According to HSE06, PbSnTeSe (R3m, No. 160) has a calculated least direct gap of 0.41 eV. At the HSE06 level, C$_{14}$H$_{14}$Cu$_2$I$_2$N$_4$ (P$\bar{1}$, No. 2) shows a calculated least direct gap of 2.41 eV, a calculated band gap with spin-orbit coupling of 2.24 eV and a calculated least direct gap with spin-orbit coupling of 2.34 eV. According to HSE06, Li$_4$PdGeO$_6$ (C2, No. 5) has a calculated least direct gap of 3.95 eV and a calculated band gap with spin-orbit coupling of 3.71 eV. At the HSE06 level, C4H14F5InN2 (Ibam) shows a calculated least direct gap of 7.52 eV and a calculated band gap with spin-orbit coupling of 7.48 eV. At the HSE06 level, CdAsSe$_2$Cl (C2/m, No. 12) shows a calculated least direct gap of 1.54 eV and a calculated band gap with spin-orbit coupling of 1.51 eV. At the r2SCAN+rVV10 level, Ag2InAlSe4 (I-4) shows a calculated least direct gap of 1.03 eV. At the HSE06 level, Cs$_2$ReO$_3$Cl$_3$ (Pnma, No. 62) shows a calculated least direct gap of 3.59 eV, a calculated band gap with spin-orbit coupling of 3.49 eV and a calculated least direct gap with spin-orbit coupling of 3.49 eV. According to HSE06, Sn$_5$S$_2$Br$_6$ (C2/m, No. 12) has a calculated least direct gap of 2.06 eV, a calculated band gap with spin-orbit coupling of 1.93 eV and a calculated least direct gap with spin-orbit coupling of 2.01 eV.